HSE06 run on Cr2Ta2O11 (R-3m) finished: calculated Eg^dir = 3.18 eV, calculated band-gap energy (incl. SOC) = 3.11 eV, calculated minimum direct band gap with spin-orbit coupling = 3.11 eV
HSE06 run on Na2CaP4O12 (P4/nbm) finished: calculated Eg^dir = 7.51 eV, calculated band-gap energy (incl. SOC) = 7.51 eV
HSE06 run on Na3U2NpN6 (C2/m) finished: calculated Eg^dir = 1.41 eV
HSE06 run on BiGeTe3 (P-31m) finished: calculated Eg^dir = 1.01 eV, calculated band-gap energy (incl. SOC) = 0.32 eV
HSE06 run on NaCa2Cl5 (Cmcm) finished: calculated Eg^dir = 6.60 eV
r2SCAN+rVV10 run on Ca2BiF (P21/c) finished: calculated Eg^dir = 1.49 eV, calculated band-gap energy (incl. SOC) = 1.06 eV
HSE06 run on Rb2CaCeS4 (P2/m) finished: calculated Eg^dir = 2.36 eV, calculated band-gap energy (incl. SOC) = 2.02 eV, calculated minimum direct band gap with spin-orbit coupling = 2.25 eV
r2SCAN run on Sr2CeN2Cl2 (I4/mmm) finished: calculated Eg^dir = 1.61 eV
HSE06 run on C6H8MnO4 (C2/c) finished: calculated Eg^dir = 5.14 eV
r2SCAN+rVV10 run on K2NdPmTe4 (P2/m) (remark: 4f levels left out) finished: calculated Eg^dir = 1.49 eV, calculated band-gap energy (incl. SOC) = 1.20 eV, calculated minimum direct band gap with spin-orbit coupling = 1.20 eV
HSE06 run on Sc(OH)2Cl (P2_1/m) finished: calculated Eg^dir = 5.11 eV, calculated band-gap energy (incl. SOC) = 5.10 eV
HSE06 run on ZnBeS2 (R3m) finished: calculated Eg^dir = 4.49 eV